Calculated properties

Q: What does HSE06 give for Ni5GaP (P4/mmm, #123)?
A: The volume is 11.2 Å³ per atom.

Task: estimate the r2SCAN+rVV10 result for C12H12N2O4S2 (C2/c).
Answer: volume 10.3 Å³ per atom

Task: estimate the PBEsol result for Cd3Zn2Se3Te2 (R3m) (at 2 GPa).
Answer: volume 21.9 Å³ per atom

Q: What does HSE06 give for InCrF6 (R-3, #148)?
A: The volume is 14.1 Å³ per atom.